* monoclinic Hf$_3$Se$_4$Te$_2$ [C2/m, #12], free-standing 2D crystal, layer count 1: r2SCAN+D3(BJ) ΔH$_f$ -1.27 eV per atom